First-principles data

r²SCAN+rVV10 predicts that In3SnSe4 in I4/mmm, #139 has a 5s orbital population per In atom (occupied states) of 1.4, a normalized first moment of the occupied In 5s projected density of states about EF of -4.65 eV, a 5p orbital population per In atom (occupied states) of 1.4, a 5s orbital population per Sn atom (occupied states) of 1.8, a normalized first moment of the occupied Sn 5s projected density of states about EF of -6.25 eV and a 5p orbital population per Sn atom (occupied states) of 1.8.
r²SCAN + spin-orbit coupling predicts that InTi4Se8 in F-43m has a magnetocrystalline anisotropy constant of -0.0003 MJ/m³ and a magnetic anisotropy energy (MAE) of -0.0002 meV per magnetic atom.
r²SCAN+U gives MnIrO4 in Cmmm a magnetic moment at the Mn site of 3.08 Bohr magnetons and a magnetic moment at the Ir site of -0.56 Bohr magnetons.
PBEsol+SOC predicts that UFe3B2 in P6/mmm, #191 (+1.5% equibiaxial strain in (0001)) has a D(E) averaged from about 0.2 eV below to about 0.2 eV above EF of 0.696 states/eV per atom, an E(ε) − E(0) of 7.221 meV/atom and an average in-plane normal stress (+ tensile, − compressive) of 7.511 GPa.
HSE06 predicts that RbLiSnSe2 in C2/m has a computed min. direct gap of 1.95 eV, a computed band gap in the presence of spin-orbit coupling of 1.74 eV and a computed min. direct gap (incl. SOC) of 1.92 eV.
r²SCAN predicts that Rh3Cu4 in I4/mmm has a 4d orbital population per Rh atom (occupied states) of 8.3, a normalized first moment of the occupied Rh 4d projected density of states about EF of -2.83 eV, a 3d orbital population per Cu atom (occupied states) of 9.7 and a normalized first moment of the occupied Cu 3d projected density of states about EF of -2.75 eV.
r²SCAN+rVV10 with HSE06 band edges predicts that Fm-3m ZrB12(100) on Pmc21 InGaN2(010) [wurtzite (10-10)] (remark: this method failed a lab check: a barrier's change between two metals on one substrate) has an electron Schottky barrier of -0.202 eV and a hole Schottky barrier of 1.80 eV.
r²SCAN+U predicts that Ba2MnHfO6 in Fm-3m, #225 (at a temperature of 600 K) has a size of cubic forces relative to harmonic forces in per cent for classical thermal motion of 19, a percentage contribution of four-phonon processes to the scattering of heat-carrying phonons of 7 and a wave-like tunneling share of κL in percent of 7.
r²SCAN+rVV10 gives InTe2 in P1, #1 a net magnetic moment μ of 0.00 Bohr magnetons per atom.
r²SCAN+U gives BaFeRhO6 in P312, #149 (at a temperature of 600 K) a median free path of the heat carriers of 7.2 nm, a median group velocity of heat-carrying phonons of 2.7 km/s and a median lifetime of heat-carrying phonons of 3.4 ps.
MN12-SX predicts that MgCdHgS3 in C2221 has a computed smallest direct gap of 2.007 eV.
r²SCAN gives Rh2Si in Pnma, #62 a formation energy E_f of the most favorable swap defect between two different elements of 3.23 eV.